DFT results

Task: estimate the r²SCAN+rVV10 result for AuBaSb (P6<sub>3</sub>/mmc).
Answer: 11 component of the elastic stiffness tensor in Voigt notation 120 GPa, 12 component of the elastic stiffness tensor in Voigt notation 47.5 GPa, 13 component of the elastic stiffness tensor in Voigt notation 25.9 GPa, 33 component of the elastic stiffness tensor in Voigt notation 66.2 GPa and 44 component of the elastic stiffness tensor in Voigt notation 27.8 GPa

Task: estimate the DFT (r2SCAN) result for Bi<sub>2</sub>IrSc<sub>6</sub> (P-62m).
Answer: average Bader volume per Sc atom 13.9 Å3, average Bader volume per Ir atom 41.9 Å3 and average Bader volume per Bi atom 42.2 Å3

Q: What does DFT-PBEsol give for KRbBr<sub>2</sub> (Fm-3m)?
A: The lowest zone-center optical phonon frequency (negative if imaginary) is 79.76 cm-1, the one-third of the trace of the high-frequency dielectric tensor is 2.986, the polarization-averaged long-wavelength refractive index is 1.728 and the Δn (n<sub>e</sub> − n<sub>o</sub>) is 0.000.

Task: estimate the hybrid DFT (HSE06) result for a neutral Ta-on-Na antisite in NaBi2TaO6 (R3) (40-atom cell, from the pure elements) (remark: doubtful: it includes the strain energy of another functional's geometry).
Answer: formation energy 1.71 eV

Task: estimate the hybrid DFT (HSE06) result for ScYCsI<sub>6</sub> (C2).
Answer: calculated smallest direct gap 1.60 eV and calculated E<sub>gap</sub> with SO coupling 1.57 eV

Task: estimate the DFT (r2SCAN) result for pabstite (BaSnSi₃O₉) (remark: signs depend on the cell's orientation).
Answer: lattice contribution to the linear electro-optic coefficient r<sub>22</sub> -0.70 pm/V

Task: estimate the DFT (r2SCAN) result for the Mössbauer signal from 119Sn nuclei in CuSnP<sub>2</sub>O<sub>8</sub> (P2<sub>1</sub>/m).
Answer: Sn IS vs. CaSnO<sub>3</sub> or SnO<sub>2</sub> -0.08 mm/s, Sn quadrupole splitting -0.85 mm/s, V<sub>zz</sub>(Sn) 10.0 ×10²¹ V/m² and Sn quadrupolar asymmetry parameter η<sub>Q</sub> 0.41

Task: estimate the DFT (r2SCAN) result for Pd<sub>5</sub>Hf<sub>4</sub>Ca (P4/mmm).
Answer: plasma energy 4.50 eV, square root of the mean-square Fermi velocity 4.31 ×10⁵ m/s, ρ·λ 11.0 ×10⁻¹⁶ Ω m², ω<sub>p</sub>,min 3.54 eV, maximum plasma frequency 4.90 eV and resistivity scaling figure of merit ρλ for the best axis 9.53 ×10⁻¹⁶ Ω m²

Task: estimate the DFT (r2SCAN) result for the (010) face of Sc<sub>3</sub>P (Pnma) (terminated by Sc over ScP).
Answer: vertical relaxation of surface scandium (negative towards the centre of the slab) -0.16 Å

Task: estimate the r²SCAN+rVV10 result for TlYIn2Br6 (R3).
Answer: 15 component of the elastic stiffness tensor in Voigt notation 0.5 GPa

Q: What does r²SCAN+U give for MoV<sub>2</sub>O<sub>6</sub> (P4<sub>2</sub>/mnm) (remark: In frozen waves, with the same functional and other k-points, the mode nearest to the one at 320i cm⁻¹ lies at 347i, so that frequency is doubtful; In frozen waves, with the same functional and other k-points, the mode nearest to the one at 226 cm⁻¹ lies at 211, so that frequency is doubtful)?
A: The percent a-axis strain at 1% volumetric strain is 0.38 and the percent change in lattice parameter c per 1% change in volume is 0.25.

Q: What does r²SCAN+rVV10 give for Mg$_{2}$Sb$_{2}$Yb (P-3m1)?
A: The V<sub>zz</sub>(Mg) is 0.04 ×10²¹ V/m², the V<sub>zz</sub>(Sb) is 1.01 ×10²¹ V/m², the Sb quadrupolar asymmetry parameter η<sub>Q</sub> is 0.00, the absolute value of eQV_zz/h at the antimony nucleus is 13.3 MHz and the highest nuclear quadrupole resonance frequency of antimony is 3.99 MHz.